DFT results

We ran r2SCAN+rVV10 on glassy Ge<sub>0.22</sub>As<sub>0.31</sub>Te<sub>0.47</sub> (remark: a learned potential made the glass) and found that its density is 5.269 g/cm³, its Young's modulus is 23.5 GPa, its mean coordination is 2.77, its mean bond length is 2.604 Å and its formation energy is 0.0752 eV/atom.

We ran r2SCAN+rVV10 on glassy Sn<sub>0.69</sub>Zn<sub>0.31</sub>O<sub>1.69</sub> (remark: a learned potential made the glass) and found that its density is 6.31 g/cm³.

When a random alloy of V0.5Cr1.5WO6 [P42/mnm] is calculated with r2SCAN+U, the density is 6.76 g/cm³ and the volume above Vegard's law is 0.0 %.

We ran r²SCAN on Ca<sub>2</sub>Ga<sub>2</sub>Te<sub>5</sub> [Pna2<sub>1</sub>] (spin-paired calculation) and found that its density is 4.77 g/cm³ and its cohesive energy is 3.38 eV/atom.

When Ga<sub>2</sub>TaO<sub>5</sub> [P1] is calculated with r²SCAN, the density is 7.08 g/cm³ and the energy above competing phases is 26 meV/atom.

We ran r²SCAN on a-Co<sub>0.88</sub>Ta<sub>0.12</sub> (remark: a learned potential made the glass) and found that its density is 10.430 g/cm³, its mean coordination is 12.595, its mean bond length is 2.560 Å and its formation energy is 0.076 eV/atom.

We ran r²SCAN on Cu<sub>3</sub>In<sub>2</sub> [P-3m1] and found that its density is 8.399 g/cm³, its mean distance to the nearest neighbour is 2.560 Å, its lattice constant a is 4.217 Å, its lattice constant c is 5.397 Å and its mean distance from the Cu site to its first shell of neighbours is 2.658 Å.

We ran r²SCAN on CsSr<sub>2</sub>SbO [P4/mmm] and found that its density is 4.828 g/cm³, its mean distance to the nearest neighbour is 2.881 Å, its lattice constant a is 5.280 Å, its lattice constant c is 5.501 Å and its mean distance from the Cs site to its 2 nearest neighbours is 2.750 Å.

When MnIr<sub>3</sub> [Pm-3m] is calculated with r²SCAN, the density is 18.83 g/cm³, the energy above competing phases is 29 meV/atom, the cohesive energy is 6.37 eV/atom and the states at Fermi level is 0.95 per eV per atom.

When Ag<sub>4</sub>CuAuBi<sub>2</sub>Te<sub>8</sub> [I-4m2] is calculated with r²SCAN, the density is 7.621 g/cm³, the mean distance to the nearest neighbour is 2.808 Å, the lattice constant a is 8.736 Å, the lattice constant c is 12.17 Å and the mean distance from the Bi site to its 4 nearest neighbours is 3.025 Å.

When LiSrAs [P63/mmc] is calculated with r2SCAN+rVV10, the density is 4.00 g/cm³, the energy above competing phases is -68 meV/atom and the cohesive energy is 3.42 eV/atom.

When glassy Si<sub>0.45</sub>Al<sub>0.32</sub>P<sub>0.23</sub>O<sub>1.955</sub> is calculated with r2SCAN+rVV10 (remark: a learned potential made the glass), the density is 2.43 g/cm³.

We ran r2SCAN+rVV10 on SrPb<sub>3</sub>S<sub>4</sub> [R-3m] and found that its density is 6.53 g/cm³, its energy above competing phases is 13 meV/atom and its cohesive energy is 4.04 eV/atom.

We ran r²SCAN on a-Co<sub>0.79</sub>B<sub>0.14</sub>P<sub>0.07</sub> (remark: a learned potential made the glass) and found that its density is 8.261 g/cm³, its mean coordination is 12.135, its mean bond length is 2.420 Å and its formation energy is -0.012 eV/atom.

We ran r2SCAN+rVV10 on MgCd<sub>3</sub>Se<sub>4</sub> [P-43m] and found that its density is 5.06 g/cm³, its energy above competing phases is 7 meV/atom and its cohesive energy is 2.97 eV/atom.

When V<sub>6</sub>RhAu [Pm-3] is calculated with r²SCAN, the density is 9.06 g/cm³.

We ran r²SCAN on LaMg<sub>2</sub>NbN<sub>4</sub> [Pnma] and found that its density is 4.67 g/cm³, its energy above competing phases is 18 meV/atom and its cohesive energy is 5.41 eV/atom.

When Sr<sub>2</sub>Pb<sub>3</sub>Si<sub>3</sub>O<sub>11</sub> [P-6] is calculated with r²SCAN, the density is 5.76 g/cm³, the energy above competing phases is -6 meV/atom and the cohesive energy is 5.64 eV/atom.

When glassy SiCaAlO<sub>x</sub>N<sub>y</sub> (Si:Ca:Al = 72:17:11, O:N = 41:59) is calculated with r2SCAN+rVV10 (remark: a learned potential made the glass), the density is 2.94 g/cm³.

We ran r²SCAN on Sc<sub>2</sub>Pb [P4/nmm] and found that its density is 6.711 g/cm³, its mean distance to the nearest neighbour is 3.028 Å, its lattice constant a is 4.310 Å, its lattice constant c is 7.917 Å and its mean distance from the Pb site to its 9 nearest neighbours is 3.083 Å.

We ran r2SCAN+U on K<sub>2</sub>CoSi<sub>3</sub>O<sub>9</sub> [P6<sub>3</sub>/m] and found that its density is 3.26 g/cm³ and its energy above competing phases is 63 meV/atom.

When a-Sb24Si11Se36.4Te28.6 is calculated with a learned potential, the density is 4.832 g/cm³ and the number density is 29.831 atoms/nm³.

When Cs4KSnWO3F9 [Pm] is calculated with r²SCAN, the density is 4.72 g/cm³, the energy above competing phases is 21 meV/atom and the cohesive energy is 4.52 eV/atom.

We ran r2SCAN+rVV10 on Ba<sub>3</sub>PCl<sub>3</sub> [Pm-3m] and found that its density is 3.55 g/cm³, its energy above competing phases is 62 meV/atom and its cohesive energy is 4.40 eV/atom.

When Ti3Sn (P63/mmc) is measured, the density is 6 g/cm³ and a = 5.921, c = 4.762 Å (D0_19). We ran r²SCAN on hexagonal Ti<sub>3</sub>Sn and found that its density is 6.100 g/cm³, its mean distance to the nearest neighbour is 2.916 Å, its lattice constant a is 5.890 Å, its lattice constant c is 4.753 Å and its mean distance from Sn to its 12 nearest neighbours is 2.939 Å.

We ran r2SCAN+U on LiCr<sub>2</sub>P<sub>5</sub>O<sub>16</sub> [Pc] and found that its density is 2.85 g/cm³ and its energy above competing phases is 7 meV/atom.

We ran r²SCAN on Ba<sub>3</sub>MoO<sub>6</sub> [R-3] and found that its density is 5.45 g/cm³, its energy above competing phases is 60 meV/atom and its cohesive energy is 5.63 eV/atom.

We ran r²SCAN on SrScCoRuAg [Pmc2<sub>1</sub>] and found that its density is 6.39 g/cm³, its energy above competing phases is 358 meV/atom, its cohesive energy is 3.92 eV/atom and its states at Fermi level is 0.29 per eV per atom.

We ran r2SCAN+U on PdTi2O6 [P42/mnm] and found that its density is 5.22 g/cm³ and its energy above competing phases is 27 meV/atom.

When glassy Ge<sub>0.48</sub>Te<sub>0.52</sub> is calculated with r2SCAN+rVV10 (remark: a learned potential made the glass), the density is 5.561 g/cm³, the Young's modulus is 30.863 GPa, the mean coordination is 2.967, the mean bond length is 2.712 Å and the formation energy is 0.061 eV/atom.

We ran r²SCAN on Li2Ta3N5 [C2/m] and found that its density is 10.49 g/cm³, its energy above competing phases is 20 meV/atom, its cohesive energy is 6.39 eV/atom and its states at Fermi level is 0.15 per eV per atom.

We ran r²SCAN on BaCu<sub>4</sub>Ge<sub>2</sub> [Cmmm] and found that its density is 6.87 g/cm³.